## FrGdO2 (P63/mmc)
r2SCAN results
net moment: 0.00 μB per atom

## LiCuCl3 (Cmc21, No. 36)
HSE06+D3(BJ) results
net moment: 0.20 μB per atom

## AgV4S8 (F-43m, No. 216)
r2SCAN results
net moment: 0.41 μB per atom

## Ag8Pt(BC4N4)7(CN)4 (P1, No. 1)
r2SCAN results
remark: the magnetic order is undecided
net moment: 0.01 μB per atom

## Ti2CrCu (P4/mmm)
r2SCAN results
net moment: 0.22 μB per atom

## RbBiCuBr6 (P1, No. 1)
r2SCAN+U+rVV10 results
net moment: 0.00 μB per atom

## Co3Ni2 (P4/mmm, No. 123)
r2SCAN results
net moment: 1.40 μB per atom
measured: Co0.6Ni0.4 (alloy, Fm-3m): saturation moment per atom = 1.33 μB

## ZrTaC (P3m1, No. 156)
r2SCAN results
net moment: 0.20 μB per atom

## NbV2Co9 (P4/mmm, No. 123)
r2SCAN results
net moment: 0.46 μB per atom

## SrCoF4 (I4/mcm, No. 140)
r2SCAN+U results
net moment: 0.00 μB per atom

## Mn2Pd3Ag (P4/mmm, No. 123)
r2SCAN results
net moment: 0.00 μB per atom

## kesterite Cu2ZnSiS4 (I-4, No. 82)
r2SCAN results
net moment: 0.00 μB per atom